First-principles data

| Crystal | Symmetry | Case | Theory | Remark | Work function Φ [eV] |
|---|---|---|---|---|---|
| TaNb2Mo3 (001) | P4/mmm | Nb-terminated, with Mo and Nb beneath | DFT (r2SCAN) | - | 3.79 |
| Hf3SnN (010) | Cmcm | - | DFT (LDA) | - | 4.65 |
| delta-U2Ti (0001) | - | terminated by half a plane of Ti, with 2 U beneath | DFT (r2SCAN) | - | 3.40 |
| Nb5Se2 | I4/mmm | two-dimensional crystal, 2 layers | r2SCAN+D3(BJ) | - | 4.09 |
| B2 PdAl | Pm-3m | (100) surface, ending in Pd over Al | DFT (r2SCAN) | - | 4.76 |
| InGa2N2As (010) | Imm2 | 5.4 Å film | hybrid DFT (HSE06) | doubtful | 3.93 |
| Ti2Ge3 (111) | Cmce | - | DFT (r2SCAN) | - | 4.49 |
| Pt6Si5 (103) | P21/m | - | DFT (r2SCAN) | - | 4.85 |
| La3PtTe2 | - | thin (100)-oriented layer, about 9 Å thick (on the ordered crystal's own axes), with S for the outermost Te | DFT-PBEsol | - | 2.79 |
| SrZnSn2 (001) | Cmcm | - | DFT (r2SCAN) | - | 3.80 |
| Au2Ga2Sn (10-10) | P63/mmc | terminated by half a plane of Sn, with AuGa beneath | DFT (r2SCAN) | - | 4.35 |
| NpO2F2 | R-3m | two-dimensional crystal, 2 layers | r2SCAN+D3(BJ) | doubtful | 7.43 |
| Sr4MgFe3O12 (211) | Im-3m | terminated by O (out of 4 O), with half a plane of Sr2Fe2, O, half a plane of O and Sr2MgFeO2 beneath | DFT (r2SCAN) | - | 5.07 |
| YHfAu4 (001) | P4/mmm | terminated by half a plane of Au, with Au and Hf beneath | DFT (r2SCAN) | - | 4.53 |
| C54 TiGe2 (010) | - | Ge-terminated, with Ti beneath | DFT (r2SCAN) | - | 4.61 |
| LaAu3Ge (11-1) | Cm | terminated by half a plane of Au, with Au and Ge beneath | DFT (r2SCAN) | - | 4.54 |
| SrRhBi2 (001) | Cmcm | - | r2SCAN+rVV10 | - | 3.91 |
| C15 NbCo2 | Fd-3m | (110) surface, ending in half a plane of Co over NbCo | DFT (r2SCAN) | - | 4.32 |
| Nd2Pt2O7 | Fd-3m | (331) surface, ending in 2 O over O | DFT (r2SCAN) | - | 5.31 |
| MoGa4 (211) | Im-3m | terminated by 2 Ga, with MoGa2 beneath | DFT (r2SCAN) | - | 4.35 |
| NbPdZn2 | P4/mmm | (110) surface, 6.1 Å film | rMS-RPBEl | - | 4.31 |
| Co2Be | I4/mmm | (102) surface | DFT (r2SCAN) | - | 4.88 |
| La5Zn2Sn (100) | I4/mcm | terminated by 2 La, with Zn beneath | DFT (r2SCAN) | - | 2.79 |
| YNi6Si6 (100) | P-4b2 | terminated by 2 Y, with Ni beneath | DFT (r2SCAN) | - | 3.45 |
| LuCuAl4 (116) | I4/mmm | - | DFT (r2SCAN) | - | 4.23 |
| Sc2PtAl (311) | Fm-3m | - | DFT (r2SCAN) | - | 3.40 |
| Lu3Pd (011) | Pnma | - | DFT (r2SCAN) | - | 3.34 |
| Ti4SnS8 (10-11) | R-3m | terminated by 2 S, with Ti2Sn beneath | DFT (r2SCAN) | - | 4.95 |
| MgCo6AsP3 | Amm2 | (011) surface, ending in Mg over 2 Co | DFT (r2SCAN) | - | 3.79 |
| Zr3Te2 | I4/mmm | (001) surface | r2SCAN+rVV10 | - | 4.21 |
| ScB4 (111) | P4/mbm | terminated by half a plane of Sc, with 2 B beneath | DFT (r2SCAN) | - | 3.72 |
| LaNb2O6 (011) | Pmma | - | DFT (r2SCAN) | - | 3.94 |